{"formula": "Sc₄SnAsTe₂", "sg": "No. 10", "xc": "DFT (r2SCAN)", "Sc–As nearest-neighbor distance [angstrom]": 2.76, "Sc–Sn nearest-neighbor distance [angstrom]": 2.84, "Sc–Te nearest-neighbor distance [angstrom]": 2.96}
{"formula": "Ba6Pt2CuBr3", "sg": "C2/m", "xc": "r2SCAN+rVV10", "Ba–Pt nearest-neighbor distance [angstrom]": 3.11, "Ba–Cu nearest-neighbor distance [angstrom]": 3.20, "Ba–Br nearest-neighbor distance [angstrom]": 3.43}
{"formula": "VBO₄", "sg": "No. 82", "xc": "DFT (r2SCAN)", "B–O nearest-neighbor distance [angstrom]": 1.46, "V–O nearest-neighbor distance [angstrom]": 1.70}
{"formula": "lithium plutonium gold antimonide Li₂PuAu₂Sb₂", "sg": "No. 166", "xc": "DFT (r2SCAN)", "Au–Sb nearest-neighbor distance [angstrom]": 2.76, "Li–Au nearest-neighbor distance [angstrom]": 2.76, "Pu–Sb nearest-neighbor distance [angstrom]": 3.19}
{"formula": "RaAtF", "sg": "No. 129", "xc": "r2SCAN+rVV10", "Ra–F nearest-neighbor distance [angstrom]": 2.77, "At–F nearest-neighbor distance [angstrom]": 3.74}
{"formula": "zinc cobalt iron oxide ZnCoFe₄O₈", "sg": "No. 160", "xc": "r2SCAN+U", "Fe–O nearest-neighbor distance [angstrom]": 1.90, "Co–O nearest-neighbor distance [angstrom]": 1.95, "Zn–O nearest-neighbor distance [angstrom]": 2.07}
{"formula": "Tl₂IBr₃", "sg": "No. 72", "xc": "r2SCAN+rVV10", "I–Br nearest-neighbor distance [angstrom]": 2.72, "Tl–Br nearest-neighbor distance [angstrom]": 3.18}
{"formula": "barium rhodium ruthenium oxide BaRhRuO₆", "sg": "No. 149", "xc": "DFT (r2SCAN)", "Ru–O nearest-neighbor distance [angstrom]": 1.92, "Rh–O nearest-neighbor distance [angstrom]": 1.96, "Ba–O nearest-neighbor distance [angstrom]": 2.68}
{"formula": "magnesium tin bromide Mg₃SnBr₈", "sg": "No. 166", "xc": "r2SCAN+rVV10", "Mg–Br nearest-neighbor distance [angstrom]": 2.69, "Sn–Br nearest-neighbor distance [angstrom]": 2.92}
{"formula": "cubic perovskite rubidium nickel trifluoride", "xc": "r2SCAN+U", "Ni–F nearest-neighbor distance [angstrom]": 2.04, "Rb–F nearest-neighbor distance [angstrom]": 2.88}
{"formula": "Ti-In-Ga compound Ti₅InGa₄", "sg": "No. 123", "xc": "DFT (r2SCAN)", "Ti–Ga nearest-neighbor distance [angstrom]": 2.76, "distance between nearest indium atoms [angstrom]": 2.84}
{"formula": "Pd-Au-Al compound Pd₆Au₃Al", "sg": "No. 11", "xc": "DFT (r2SCAN)", "Pd–Al nearest-neighbor distance [angstrom]": 2.52, "distance between nearest palladium atoms [angstrom]": 2.70, "Pd–Au nearest-neighbor distance [angstrom]": 2.74}
{"formula": "ZnSb₂O(PO₄)₂", "sg": "No. 19", "xc": "DFT (r2SCAN)", "P–O nearest-neighbor distance [angstrom]": 1.50, "Sb–O nearest-neighbor distance [angstrom]": 1.95, "Zn–O nearest-neighbor distance [angstrom]": 1.99}
{"formula": "Rb₂Ge₂Se₅", "sg": "No. 15", "xc": "r2SCAN+rVV10", "Ge–Se nearest-neighbor distance [angstrom]": 2.26, "Rb–Se nearest-neighbor distance [angstrom]": 3.37}
{"formula": "lanthanum palladium arsenide LaPd₇As₂", "sg": "No. 139", "xc": "DFT (r2SCAN)", "Pd–As nearest-neighbor distance [angstrom]": 2.51, "La–Pd nearest-neighbor distance [angstrom]": 2.95}
{"formula": "Pd8Pt2Sb", "sg": "C2/m", "xc": "DFT (r2SCAN)", "distance between nearest palladium atoms [angstrom]": 2.76, "Pd–Pt nearest-neighbor distance [angstrom]": 2.76, "Pd–Sb nearest-neighbor distance [angstrom]": 2.77}
{"formula": "UZrPN₂", "sg": "No. 156", "xc": "DFT (r2SCAN)", "U–N nearest-neighbor distance [angstrom]": 2.17, "Zr–N nearest-neighbor distance [angstrom]": 2.21, "Zr–P nearest-neighbor distance [angstrom]": 2.82}
{"formula": "copper gold silicide Cu₂Au₂Si", "sg": "No. 42", "xc": "DFT (r2SCAN)", "Cu–Si nearest-neighbor distance [angstrom]": 2.33, "Au–Si nearest-neighbor distance [angstrom]": 2.47}
{"formula": "yttrium scandium indium sulfide Y₂ScInS₆", "sg": "No. 146", "xc": "DFT (r2SCAN)", "Sc–S nearest-neighbor distance [angstrom]": 2.55, "In–S nearest-neighbor distance [angstrom]": 2.57, "Y–S nearest-neighbor distance [angstrom]": 2.70}
{"formula": "sodium yttrium protactinium selenide NaY₂PaSe₆", "sg": "No. 146", "xc": "r2SCAN+rVV10", "Pa–Se nearest-neighbor distance [angstrom]": 2.77, "Y–Se nearest-neighbor distance [angstrom]": 2.82, "Na–Se nearest-neighbor distance [angstrom]": 2.89}
{"formula": "Cu6GeMoS8", "sg": "F-43m", "xc": "DFT (r2SCAN)", "Ge–S nearest-neighbor distance [angstrom]": 2.25, "Mo–S nearest-neighbor distance [angstrom]": 2.25, "Cu–S nearest-neighbor distance [angstrom]": 2.28}
{"formula": "zinc manganese oxide ZnMn₃O₁₀", "sg": "No. 2", "xc": "r2SCAN+U+rVV10", "distance between nearest oxygen atoms [angstrom]": 1.20, "Mn–O nearest-neighbor distance [angstrom]": 1.88, "Zn–O nearest-neighbor distance [angstrom]": 1.88}
{"formula": "rubidium copper cobalt fluoride Rb₃Cu₂CoF₉", "sg": "No. 8", "xc": "r2SCAN+U", "Cu–F nearest-neighbor distance [angstrom]": 1.87, "Co–F nearest-neighbor distance [angstrom]": 1.99, "Rb–F nearest-neighbor distance [angstrom]": 2.81}
{"formula": "Cs4La3SmSe8", "sg": "R-3m", "xc": "r2SCAN+rVV10", "Sm–Se nearest-neighbor distance [angstrom]": 2.96, "La–Se nearest-neighbor distance [angstrom]": 3.02, "Cs–Se nearest-neighbor distance [angstrom]": 3.60}